Simulation summary

NiGaTe (R-3m) / r²SCAN+rVV10 / enthalpy of formation: -0.33 eV/atom
AlGa2NAs2 (Imm2) / mBEEF / enthalpy of formation: -0.40 eV/atom
ordered Rb2Se0.5Te0.5 (R-3m) / r²SCAN+D3(BJ) / enthalpy of formation: -1.24 eV/atom
Au4ZnGe2 (P4/mmm) / LDA (remark: doubtful: it includes the strain energy of another functional's geometry) / enthalpy of formation: 0.03 eV/atom
Sn4PtS5Se5 (Cm) / r²SCAN+D3(BJ) / enthalpy of formation: -0.50 eV/atom
AgHf2O3(BO3) (Pc) / r2SCAN / enthalpy of formation: -2.82 eV/atom
La2GeI2 (R-3m) / r²SCAN+rVV10 / enthalpy of formation: -1.49 eV/atom
BeSi2O5 (Pnma) / r2SCAN / enthalpy of formation: -2.87 eV/atom
L12 ScGa3 (Pm-3m) / r2SCAN / enthalpy of formation: -0.51 eV/atom
ScZr3Al8 (R3m) / r2SCAN / enthalpy of formation: -0.58 eV/atom
MnGe2SeTe2 (I4/mmm) / SOGGA11 (remark: not the ground state; doubtful: it includes the strain energy of another functional's geometry) / enthalpy of formation: -0.29 eV/atom
A15 Cr3Ir / MS2 / enthalpy of formation: -0.06 eV/atom